tetragonal Pd<sub>5</sub>Ag<sub>2</sub>Sb (I4/mmm)
functional: r2SCAN
Sb 5p orbital occupancy per atom: 3.1
centroid of the occupied Sb 5p PDOS (E<sub>F</sub> = 0): -4.96 eV

Sb4As3Se (Pm)
functional: r2SCAN+rVV10
CIELAB lightness L*: 89
CIE a*: 0.00
CIELAB yellow-blue coordinate b*: 0.00
C* (CIELAB color): 1

tetragonal Zr<sub>2</sub>As (I4/mmm), at 8 GPa
functional: SOGGA11
lowest zone-centre optic mode frequency (negative when imaginary): 95.84 1/cm

Sr3Sc(BO3)3 (R-3), neutral Sc vacancy, site 3b at 0 0 0.5, Sc-rich
functional: r2SCAN
formation energy before geometry optimization: 14.71 eV
total moment difference (final − initial): 3 μB